Within r2SCAN+U, barium strontium molybdenum oxide (BaSr3Mo4O12) (space group P4/nmm) is found to have a mean net atomic charge of Ba from Bader analysis of 1.58 e, a mean net atomic charge of Sr from Bader analysis of 1.65 e, a mean net atomic charge of Mo from Bader analysis of 2.32 e and a mean net atomic charge of O from Bader analysis of -1.32 e.
C36H34O2 (space group P-1) was studied in r2SCAN+rVV10, where its mean net atomic charge of C from Bader analysis equals 0.03 e, its mean net atomic charge of H from Bader analysis equals 0.04 e and its mean net atomic charge of O from Bader analysis equals -1.17 e.
C4H10N16O8 (space group P-1) was studied in r2SCAN+rVV10, where its mean net atomic charge of C from Bader analysis equals 1.45 e, its mean net atomic charge of H from Bader analysis equals 0.50 e, its mean net atomic charge of O from Bader analysis equals -0.52 e and its mean net atomic charge of N from Bader analysis equals -0.41 e.
Ca3BCNBr2 (space group Pnma) was studied in r²SCAN, where its mean net atomic charge of Ca from Bader analysis equals 1.51 e, its mean net atomic charge of B from Bader analysis equals 1.86 e, its mean net atomic charge of C from Bader analysis equals -2.57 e, its mean net atomic charge of N from Bader analysis equals -2.18 e and its mean net atomic charge of Br from Bader analysis equals -0.82 e.
Within r²SCAN, Ca2Zn2Ga intermetallic (space group C2/c) is found to have a mean net atomic charge of Ca from Bader analysis of 1.32 e, a mean net atomic charge of Zn from Bader analysis of -0.83 e and a mean net atomic charge of Ga from Bader analysis of -0.98 e.
Within r2SCAN+rVV10, francium platinum telluride (FrPt2Te3) (space group R-3m) is found to have a mean net atomic charge of Fr from Bader analysis of 0.79 e, a mean net atomic charge of Pt from Bader analysis of -0.46 e and a mean net atomic charge of Te from Bader analysis of 0.04 e.
Within r²SCAN, strontium silver germanide (SrAg2Ge2) (space group I4/mmm) is found to have a mean net atomic charge of Sr from Bader analysis of 1.41 e, a mean net atomic charge of Ag from Bader analysis of -0.26 e and a mean net atomic charge of Ge from Bader analysis of -0.45 e.
Ag5TeSe4 (space group P-1) was studied in r²SCAN, where its mean net atomic charge of Ag from Bader analysis equals 0.29 e, its mean net atomic charge of Te from Bader analysis equals 0.62 e and its mean net atomic charge of Se from Bader analysis equals -0.52 e.
Ga17Al12 intermetallic (space group I-43m) was studied in r²SCAN, where its mean net atomic charge of Ga from Bader analysis equals -0.35 e and its mean net atomic charge of Al from Bader analysis equals 0.49 e.
SrAgAuZn2 intermetallic (space group Imm2) was studied in r²SCAN, where its mean net atomic charge of Sr from Bader analysis equals 1.43 e, its mean net atomic charge of Ag from Bader analysis equals -0.34 e, its mean net atomic charge of Au from Bader analysis equals -1.04 e and its mean net atomic charge of Zn from Bader analysis equals -0.02 e.
Within r2SCAN+U+rVV10, sodium copper mercury bromide (Na2CuHgBr6) (space group P1) is found to have a mean net atomic charge of Na from Bader analysis of 0.87 e, a mean net atomic charge of Cu from Bader analysis of 0.81 e, a mean net atomic charge of Hg from Bader analysis of 0.73 e and a mean net atomic charge of Br from Bader analysis of -0.55 e.
La6ScMg5 intermetallic (space group Cmmm) was studied in r²SCAN, where its mean net atomic charge of La from Bader analysis equals 0.58 e, its mean net atomic charge of Sc from Bader analysis equals -0.85 e and its mean net atomic charge of Mg from Bader analysis equals -0.53 e.
Within r²SCAN, MgPt6Al8 intermetallic (space group R-3) is found to have a mean net atomic charge of Mg from Bader analysis of 1.62 e, a mean net atomic charge of Pt from Bader analysis of -3.00 e and a mean net atomic charge of Al from Bader analysis of 2.05 e.
Within r2SCAN+U, RbFeF4 (space group P4/mbm) is found to have a mean net atomic charge of Rb from Bader analysis of 0.92 e, a mean net atomic charge of Fe from Bader analysis of 2.15 e and a mean net atomic charge of F from Bader analysis of -0.77 e.
AlLiP4O12 (space group Pbcn) was studied in r²SCAN, where its mean net atomic charge of Li from Bader analysis equals 0.92 e, its mean net atomic charge of Al from Bader analysis equals 2.63 e, its mean net atomic charge of P from Bader analysis equals 3.90 e and its mean net atomic charge of O from Bader analysis equals -1.59 e.
Within r²SCAN, rubidium strontium gallium fluoride (RbSrGaF6) (space group P312) is found to have a mean net atomic charge of Rb from Bader analysis of 0.93 e, a mean net atomic charge of Sr from Bader analysis of 1.72 e, a mean net atomic charge of Ga from Bader analysis of 2.19 e and a mean net atomic charge of F from Bader analysis of -0.81 e.
Within r2SCAN+U, MnKCl2F (space group P4/mmm) is found to have a mean net atomic charge of K from Bader analysis of 0.88 e, a mean net atomic charge of Mn from Bader analysis of 1.55 e, a mean net atomic charge of Cl from Bader analysis of -0.80 e and a mean net atomic charge of F from Bader analysis of -0.83 e.
kesterite ZnAg2SiSe4 was studied in r²SCAN, where its mean net atomic charge of Ag from Bader analysis equals 0.36 e, its mean net atomic charge of Zn from Bader analysis equals 0.84 e, its mean net atomic charge of Si from Bader analysis equals 2.19 e and its mean net atomic charge of Se from Bader analysis equals -0.93 e.
Within r2SCAN+rVV10, calcium protactinium selenide (CaPa2Se6) (space group C2/m) is found to have a mean net atomic charge of Ca from Bader analysis of 1.51 e, a mean net atomic charge of Pa from Bader analysis of 2.18 e and a mean net atomic charge of Se from Bader analysis of -0.98 e.
silver plutonium fluoride (Ag2PuF6) (space group Immm) was studied in r2SCAN+U, where its mean net atomic charge of Ag from Bader analysis equals 0.83 e, its mean net atomic charge of Pu from Bader analysis equals 2.77 e and its mean net atomic charge of F from Bader analysis equals -0.74 e.
Within r²SCAN, NiRhBi2 intermetallic (space group P-3m1) is found to have a mean net atomic charge of Ni from Bader analysis of -0.12 e, a mean net atomic charge of Rh from Bader analysis of -0.53 e and a mean net atomic charge of Bi from Bader analysis of 0.33 e.
Within r²SCAN, MnRh4Al3 intermetallic (space group I4/mmm) is found to have a mean net atomic charge of Mn from Bader analysis of 0.85 e, a mean net atomic charge of Rh from Bader analysis of -1.73 e and a mean net atomic charge of Al from Bader analysis of 2.03 e.
Within r2SCAN+rVV10, potassium protactinium telluride (KPaTe2) (space group R-3m) is found to have a mean net atomic charge of K from Bader analysis of 0.78 e, a mean net atomic charge of Pa from Bader analysis of 1.72 e and a mean net atomic charge of Te from Bader analysis of -1.25 e.
Within r2SCAN+rVV10, C18H34N4O6 (space group P-1) is found to have a mean net atomic charge of C from Bader analysis of 0.45 e, a mean net atomic charge of H from Bader analysis of 0.13 e, a mean net atomic charge of O from Bader analysis of -1.27 e and a mean net atomic charge of N from Bader analysis of -1.26 e.
Ni4TiZrHfAs4 (space group Pm) was studied in r²SCAN, where its mean net atomic charge of Hf from Bader analysis equals 1.62 e, its mean net atomic charge of Zr from Bader analysis equals 1.64 e, its mean net atomic charge of Ti from Bader analysis equals 1.42 e, its mean net atomic charge of Ni from Bader analysis equals -0.21 e and its mean net atomic charge of As from Bader analysis equals -0.96 e.
Ti4Nb4Zn intermetallic (space group I4/mmm) was studied in r²SCAN, where its mean net atomic charge of Ti from Bader analysis equals 0.76 e, its mean net atomic charge of Nb from Bader analysis equals -0.48 e and its mean net atomic charge of Zn from Bader analysis equals -1.13 e.
scandium hafnium nitride (Sc4HfN5) (space group Immm) was studied in r²SCAN, where its mean net atomic charge of Sc from Bader analysis equals 1.83 e, its mean net atomic charge of Hf from Bader analysis equals 2.26 e and its mean net atomic charge of N from Bader analysis equals -1.92 e.
NiSeS (space group P3m1) was studied in r2SCAN+rVV10, where its mean net atomic charge of Ni from Bader analysis equals 0.59 e, its mean net atomic charge of Se from Bader analysis equals -0.14 e and its mean net atomic charge of S from Bader analysis equals -0.46 e.
Within r2SCAN+rVV10, C17H14ClNO2 (space group P-1) is found to have a mean net atomic charge of C from Bader analysis of 0.11 e, a mean net atomic charge of H from Bader analysis of 0.07 e, a mean net atomic charge of O from Bader analysis of -0.95 e, a mean net atomic charge of N from Bader analysis of -0.64 e and a mean net atomic charge of Cl from Bader analysis of -0.26 e.
bismuth iridium chloride (BiIrCl6) (space group C2) was studied in r2SCAN+rVV10, where its mean net atomic charge of Bi from Bader analysis equals 1.74 e, its mean net atomic charge of Ir from Bader analysis equals 1.04 e and its mean net atomic charge of Cl from Bader analysis equals -0.46 e.
NiCrTiS4 (space group Imma) was studied in r²SCAN, where its mean net atomic charge of Ni from Bader analysis equals 0.67 e, its mean net atomic charge of Cr from Bader analysis equals 1.38 e, its mean net atomic charge of Ti from Bader analysis equals 1.83 e and its mean net atomic charge of S from Bader analysis equals -0.97 e.
C4H12AlF5N10 (space group Fdd2) was studied in r2SCAN+rVV10, where its mean net atomic charge of Al from Bader analysis equals 2.64 e, its mean net atomic charge of C from Bader analysis equals 1.70 e, its mean net atomic charge of N from Bader analysis equals -1.14 e, its mean net atomic charge of H from Bader analysis equals 0.52 e and its mean net atomic charge of F from Bader analysis equals -0.87 e.